First-principles data

Sn$_{2}$GePb$_{5}$ (Pm, No. 6) (biaxial ε$_{∥}$ = +3%, (001) plane) was studied in PBEsol, where its distance from Sn to its farthest first-shell neighbor equals 3.004 Å and its (001) out-of-plane strain equals -2.393 %.